First-principles data

Within r2SCAN, tetragonal Ru2TaSn (I4/mmm, #139) is found to have an EFG tensor eigenvalue Vzz for Ru of -0.32 ×10²¹ V/m², an asymmetry parameter η of the Ru EFG tensor of 0.00, a Ru quadrupolar coupling magnitude of 3.51 MHz, a position of the highest-frequency peak in the ruthenium NQR spectrum of 1.05 MHz, an EFG tensor eigenvalue Vzz for Ta of -0.99 ×10²¹ V/m² and an asymmetry parameter η of the Ta EFG tensor of 0.00.
Within r2SCAN, tetragonal ordered BaMg2Ge1.5Si0.5 (P-4m2, #115) is found to have an EFG tensor eigenvalue Vzz for Ba of 3.06 ×10²¹ V/m², an asymmetry parameter η of the Ba EFG tensor of 0.10, a Ba quadrupolar coupling magnitude of 17.4 MHz, a position of the highest-frequency peak in the barium NQR spectrum of 8.74 MHz, an EFG tensor eigenvalue Vzz for Si of -7.02 ×10²¹ V/m² and an asymmetry parameter η of the Si EFG tensor of 0.00.